formula	symmetry	system	functional	remark	result	experiment
Tl2PmP2S7	C2/m	-	r2SCAN+rVV10	-	hole mass (along b) 0.53 m_e; hole mass (at 2° from the normal to the bc plane) 2.1 m_e; hole mass (at 2° from c) 6.7 m_e	-
Sr$_5$ZnIn$_4$	P4/mmm	-	r²SCAN	-	interband ε2 (0.5 eV) 46; interband ε2 (0.75 eV) 19; interband ε2 (1 eV) 15; interband ε2 (1.25 eV) 16; interband ε2 (1.5 eV) 15; interband ε2 (2 eV) 11	-
MgS/Ge$_{0.90625}$Si$_{0.09375}$ heterojunction grown on GaAs(110)	-	-	HSE06 + spin-orbit coupling	-	hole barrier from the first layer into the second -3.290 eV; calculated first layer's gap 4.532 eV; calculated second layer's gap 0.745 eV	-
Ag$_4$ZrSe$_4$	I-42m	-	HSE	-	calculated least direct gap 2.38 eV; calculated band gap with spin-orbit coupling 1.86 eV	-
sinnerite (Cu$_6$As$_4$S$_9$)	-	As vacancy defect, site at 0.26 0.75 1.0, multiplicity 1, Wyckoff letter a	r2SCAN with HSE06 band edges	further charges may be stable	unpaired electrons (charge +1) 0.00; unpaired electrons (charge -1) 0.00; unpaired electrons (charge -2) 1; unpaired electrons (charge -3) 0.00	-
ordered Hf$_{0.75}$Zr$_{0.25}$PdGe	Cm	+0.5% strain applied along the [100] axis	PET-OMat-S (machine-learned potential)	-	volume 17.8 Å³ per atom	-
CdBiSb	C2	-	r2SCAN+rVV10	-	mean Bader basin volume (Cd) 25.2 Å³; mean Bader basin volume (Bi) 34.1 Å³; mean Bader basin volume (Sb) 32.9 Å³	-
amorphous 47Al$_2$O$_3$·27Y$_2$O$_3$·26.1SiO$_2$	-	-	r2SCAN+rVV10	a learned potential made the glass	density 3.766 g/cm³; Young's modulus 123.969 GPa; mean coordination of the cations 5.081; mean bond length 1.994 Å; formation energy -3.402 eV/atom	-
Ca$_3$Cu$_2$Zn$_2$Sb$_4$	P-3m1	-	HSE	-	calculated least direct gap 0.19 eV; calculated band gap with spin-orbit coupling 0.00 eV	-
Sr$_2$NF (strontium nitride fluoride)	Fd-3m	N antisite on the F site	HSE	further charges may be stable	transition level above valence band (0/-1) 0.63 eV; transition level below conduction band (0/-1) 1.82 eV; transition level above valence band (-1/-2) 1.22 eV; transition level below conduction band (-1/-2) 1.23 eV	-
LaIn$_3$S$_6$	P2$_1$/m	-	r2SCAN+rVV10	-	density 5.03 g/cm³; energy above competing phases 18 meV/atom; cohesive energy 4.25 eV/atom	LaIn3S6 (orthorhombic, Pbam): density = 4.1 g/cm³ (directly measured density)
HfThF$_8$	I-4m2	-	r2SCAN+D3(BJ)+SOC	doubtful: it includes the strain energy of another functional's geometry	formation energy -4.20 eV per atom	-
olivine-type Ca$_2$GeS$_4$(110) surface	-	terminated by S over S	r2SCAN+rVV10	-	outer atoms move out from slab middle (S) -0.45 Å	-
Rb$_3$SbSe$_4$	I-43m	-	BEEF-vdW	-	lowest optical phonon at the zone centre (negative if imaginary) 39.05 cm⁻¹	-
Ba2CaCu2ZnO6	P4/mmm	(101) surface, 11.0 Å film	HSE12s	doubtful: it includes the strain energy of another functional's geometry	surface energy 0.61 J/m²	-
Rb4OF2	Pbam	-	r2SCAN+rVV10	-	field gradient Vzz (O) 1.86 ×10²¹ V/m²; field gradient's asymmetry (O) 0.09; quadrupole coupling size (O) 1.15 MHz; highest NQR line (O) 0.345 MHz; field gradient Vzz (F) -0.55 ×10²¹ V/m²; field gradient's asymmetry (F) 0.96	-